compound & symmetry & case & theory & electronic DOS in a window of about ±0.2 eV centered on the Fermi energy [states/eV per atom] \\
\hline
(1 0 0) Ba2 Ca3 Sr2 surface & #2 & 7.7 Å film & DFT-PBEsol & 1.741 \\